{"compound": "ScInGaAlO6", "space_group": "R3", "method": "PET-OMAD-S (machine-learned potential)", "cell volume (hexagonal axes) [Å³]": 312.2, "number of formula units Z": 3, "volume per atom [Å³]": 10.41}
{"compound": "CCdFKO3", "space_group": "P-6c2", "method": "r²SCAN", "cell volume (14 atoms) [Å³]": 202.4, "volume per atom [Å³]": 14.46}
{"compound": "BeCd3O4", "space_group": "P3m1", "method": "MACE-MPA-0+D3(BJ) (machine-learned potential)", "cell volume [Å³]": 111.7, "number of atoms in the cell": 8}
{"compound": "HfN2Ti2", "space_group": "C2/m", "method": "PET-OMat-S (machine-learned potential)", "cell volume (Z = 2) [Å³]": 124.5}
{"compound": "Cd2Cr4O9F2", "space_group": "C2/m", "method": "PBE+U", "cell volume [Å³]": 412.4, "number of atoms in the cell": 34, "volume per atom [Å³]": 12.13}
{"compound": "CuInHfSe3", "space_group": "Cmcm", "method": "r²SCAN+rVV10", "cell volume (Z = 4) [Å³]": 543.4}
{"compound": "cubic Laves phase Ir2Nd", "method": "SCAN", "cell volume (Z = 8) [Å³]": 436.8}
{"compound": "ytterbium(II) oxide (YbO)", "space_group": "Fm-3m", "method": "r²SCAN", "cell volume (8 atoms) [Å³]": 108.6}
{"compound": "Mg2Ni2Ga", "space_group": "C2/c", "method": "r²SCAN", "cell volume [Å³]": 300.8, "number of formula units Z": 4}
{"compound": "caesium bismuth bromide perovskite", "method": "rev-vdW-DF2", "cell volume [Å³]": 535.5, "number of formula units Z": 1, "volume per atom [Å³]": 38.25}
{"compound": "Hg3SeTe3Zn", "space_group": "R3m", "method": "r²SCAN", "cell volume (hexagonal axes) [Å³]": 770.3, "number of atoms in the cell": 24, "volume per atom [Å³]": 32.10}
{"compound": "HgTe6Zn5", "space_group": "P3m1", "method": "SevenNet-0 (machine-learned potential)", "cell volume (12 atoms) [Å³]": 367.6}
{"compound": "K10SrSi12", "space_group": "I-43m", "method": "r²SCAN", "cell volume (Z = 2) [Å³]": 1361}
{"compound": "LaPdSbO6", "space_group": "P312", "method": "r²SCAN", "cell volume (9 atoms) [Å³]": 124.2, "volume per atom [Å³]": 13.80}
{"compound": "Cd3STe3Zn", "space_group": "Amm2", "method": "PET-OMat-S+D3(BJ) (machine-learned potential)", "cell volume [Å³]": 487.9, "number of formula units Z": 2}
{"compound": "ordered ZnSe0.5Te0.5", "space_group": "R-3m", "method": "MACE-MPA-0 (machine-learned potential)", "cell volume (hexagonal axes, 12 atoms) [Å³]": 257.7}
{"compound": "Cl2GeH2", "space_group": "C2/m", "method": "rVV10", "cell volume (Z = 2) [Å³]": 208.0}
{"compound": "barium zinc diphosphate (BaZnP2O7)", "space_group": "P-1", "method": "HSE06+D3", "cell volume (Z = 2) [Å³]": 280.3, "volume per atom [Å³]": 12.74}
{"compound": "ordered GaP0.75As0.25", "space_group": "Amm2", "method": "optPBE-vdW", "cell volume [Å³]": 348.2, "number of atoms in the cell": 16, "volume per atom [Å³]": 21.76}
{"compound": "BaPd2S4Sn", "space_group": "C2", "method": "r²SCAN", "cell volume [Å³]": 368.2, "number of formula units Z": 2, "volume per atom [Å³]": 23.01}
{"compound": "Pd2S", "space_group": "P6_3/mmc", "method": "GGA-PBEsol", "cell volume (6 atoms) [Å³]": 92.56}
{"compound": "Co2Ge2Sr", "space_group": "I4/mmm", "method": "PET-OMAD-S (machine-learned potential)", "cell volume [Å³]": 168.6, "number of atoms in the cell": 10, "volume per atom [Å³]": 16.86}
{"compound": "Sn3Si2", "space_group": "R3m", "method": "PET-OMat-S (machine-learned potential)", "cell volume (hexagonal axes) [Å³]": 886.7, "number of formula units Z": 6}
{"compound": "Mo4Nb3", "space_group": "C2/m", "method": "PET-MAD-S 1.6 (machine-learned potential)", "cell volume [Å³]": 233.6, "number of formula units Z": 2, "volume per atom [Å³]": 16.69}